formula	space group	theory	bulk resistivity times mean free path along the axis where the product is largest [×10⁻¹⁶ Ω m²]
Ag3Sn4Te8	C2/m	r2SCAN+rVV10	26.1
Rh4Sc3Ta	P4/mmm	r2SCAN	14.9